When CaNiSi3 (Cmmm) is calculated with PET-OMat-S (machine-learned potential), the volume of the unit cell is 337.4 Å³ and the number of formula units Z is 4.